Simulation summary

V2ScYO8 (space group No. 119), temp. 300 K
functional: DFT-r2SCAN
κ_L: 2.9 W m⁻¹ K⁻¹
phonon thermal conductivity of the isotopically pure crystal: 2.9 W m⁻¹ K⁻¹
κ_L at 100 nm grain size: 2.6 W m⁻¹ K⁻¹
lattice thermal diffusivity α_L: 1.2 mm²/s
isochoric heat capacity per unit volume: 2.45 MJ/(m³ K)
mode-heat-capacity-weighted average anharmonic linewidth as a percentage of frequency: 5.0

NiSbAsO6 (space group No. 163), temp. 600 K
functional: r²SCAN+U
κ_L: 6.0 W m⁻¹ K⁻¹
phonon thermal conductivity of the isotopically pure crystal: 6.0 W m⁻¹ K⁻¹
κ_L at 100 nm grain size: 4.5 W m⁻¹ K⁻¹
lattice thermal diffusivity α_L: 1.7 mm²/s
isochoric heat capacity per unit volume: 3.55 MJ/(m³ K)
mode-heat-capacity-weighted average anharmonic linewidth as a percentage of frequency: 2.4

Cd2TeS (space group No. 122), temp. 300 K
functional: r²SCAN+rVV10
κ_L,a: 3.8 W m⁻¹ K⁻¹
lattice thermal conductivity along [010]: 3.8 W m⁻¹ K⁻¹
lattice thermal conductivity κ_l in the c direction: 3.7 W m⁻¹ K⁻¹

PaOBr3 (protactinium(V) oxybromide) (space group No. 12), temp. 300 K
functional: r²SCAN+rVV10
κ_L,a: 0.31 W m⁻¹ K⁻¹
lattice thermal conductivity along [010]: 3.0 W m⁻¹ K⁻¹
lattice thermal conductivity κ_l in the c direction: 0.32 W m⁻¹ K⁻¹

bcc elemental chromium, temp. 300 K
functional: DFT-r2SCAN
κ_L: 290 W m⁻¹ K⁻¹
phonon thermal conductivity of the isotopically pure crystal: 650 W m⁻¹ K⁻¹
κ_L at 100 nm grain size: 91 W m⁻¹ K⁻¹
lattice thermal diffusivity α_L: 100 mm²/s
isochoric heat capacity per unit volume: 2.86 MJ/(m³ K)
mode-heat-capacity-weighted average anharmonic linewidth as a percentage of frequency: 0.056
expt.: thermal conductivity 91.3 W/(m K) (solid)

CoO2 (cobalt(IV) oxide) (space group No. 12), temp. 600 K
functional: r²SCAN+U+rVV10
κ_L: 61 W m⁻¹ K⁻¹
phonon thermal conductivity of the isotopically pure crystal: 61 W m⁻¹ K⁻¹
κ_L at 100 nm grain size: 40 W m⁻¹ K⁻¹
lattice thermal diffusivity α_L: 16 mm²/s
isochoric heat capacity per unit volume: 3.74 MJ/(m³ K)
mode-heat-capacity-weighted average anharmonic linewidth as a percentage of frequency: 0.71

PdTe2O5 (space group No. 15), temp. 300 K
functional: r²SCAN+rVV10
κ_L,a: 2.8 W m⁻¹ K⁻¹
lattice thermal conductivity along [010]: 2.6 W m⁻¹ K⁻¹
lattice thermal conductivity κ_l in the c direction: 3.1 W m⁻¹ K⁻¹

YBa2S3 (space group No. 12), temp. 300 K
functional: r²SCAN+rVV10
remark: metallic, and in good metals electrons carry most of the heat; the lattice part leaves out scattering by electrons, so may be too high
κ_L: 6.1 W m⁻¹ K⁻¹
phonon thermal conductivity of the isotopically pure crystal: 6.2 W m⁻¹ K⁻¹
κ_L at 100 nm grain size: 3.4 W m⁻¹ K⁻¹
lattice thermal diffusivity α_L: 4.3 mm²/s
isochoric heat capacity per unit volume: 1.41 MJ/(m³ K)
mode-heat-capacity-weighted average anharmonic linewidth as a percentage of frequency: 0.99

CuAlSiSe4 (space group I-4), at 300 K
functional: DFT-r2SCAN
κ_L: 6.0 W m⁻¹ K⁻¹
phonon thermal conductivity of the isotopically pure crystal: 6.1 W m⁻¹ K⁻¹
κ_L at 100 nm grain size: 2.8 W m⁻¹ K⁻¹
lattice thermal diffusivity α_L: 3.8 mm²/s
isochoric heat capacity per unit volume: 1.61 MJ/(m³ K)
mode-heat-capacity-weighted average anharmonic linewidth as a percentage of frequency: 1.4

NaBa3SbO6 (space group R-3c), at 300 K
functional: DFT-r2SCAN
κ_L,a: 3.6 W m⁻¹ K⁻¹
lattice thermal conductivity along [010]: 3.6 W m⁻¹ K⁻¹
lattice thermal conductivity κ_l in the c direction: 4.6 W m⁻¹ K⁻¹

BaSc2P4O14 (space group No. 2), temp. 300 K
functional: DFT-r2SCAN
κ_L,a: 2.5 W m⁻¹ K⁻¹
lattice thermal conductivity along [010]: 2.2 W m⁻¹ K⁻¹
lattice thermal conductivity κ_l in the c direction: 2.5 W m⁻¹ K⁻¹

CrAg6SiO8 (space group No. 141), temp. 300 K
functional: DFT-r2SCAN
κ_L,a: 1.0 W m⁻¹ K⁻¹
lattice thermal conductivity along [010]: 1.0 W m⁻¹ K⁻¹
lattice thermal conductivity κ_l in the c direction: 1.2 W m⁻¹ K⁻¹

Ba2Mg2CuP3 (space group P63/mmc), at 600 K
functional: DFT-r2SCAN
κ_L,a: 1.5 W m⁻¹ K⁻¹
lattice thermal conductivity along [010]: 1.5 W m⁻¹ K⁻¹
lattice thermal conductivity κ_l in the c direction: 1.2 W m⁻¹ K⁻¹

SnAgLa3S7 (space group No. 173), temp. 300 K
functional: DFT-r2SCAN
κ_L,a: 1.3 W m⁻¹ K⁻¹
lattice thermal conductivity along [010]: 1.3 W m⁻¹ K⁻¹
lattice thermal conductivity κ_l in the c direction: 2.2 W m⁻¹ K⁻¹

NiLaIO6 (space group No. 149), temp. 600 K
functional: DFT-r2SCAN
κ_L: 3.1 W m⁻¹ K⁻¹
phonon thermal conductivity of the isotopically pure crystal: 3.2 W m⁻¹ K⁻¹
κ_L at 100 nm grain size: 2.6 W m⁻¹ K⁻¹
lattice thermal diffusivity α_L: 1.1 mm²/s
isochoric heat capacity per unit volume: 2.85 MJ/(m³ K)
mode-heat-capacity-weighted average anharmonic linewidth as a percentage of frequency: 3.0

CuSr2O2Br2 (space group No. 139), temp. 600 K
functional: r²SCAN+rVV10
κ_L: 2.0 W m⁻¹ K⁻¹
phonon thermal conductivity of the isotopically pure crystal: 2.0 W m⁻¹ K⁻¹
κ_L at 100 nm grain size: 1.7 W m⁻¹ K⁻¹
lattice thermal diffusivity α_L: 0.94 mm²/s
isochoric heat capacity per unit volume: 2.08 MJ/(m³ K)
mode-heat-capacity-weighted average anharmonic linewidth as a percentage of frequency: 5.9